First-principles data

Calculations on Bi₃SbS₃ [P2₁/m] (+1% equibiaxial strain in (100)) with DFT (r2SCAN) yield a mean electron mass of 0.17 electron masses.